Calculated properties

We ran r2SCAN+rVV10 on BaLaAuSe3 in Cmcm and found that its energy above hull is 9 meV/atom, its cohesive energy is 4.87 eV/atom, its density is 6.97 g/cm³ and its formation energy with spin-orbit coupling is -1.808 eV/atom.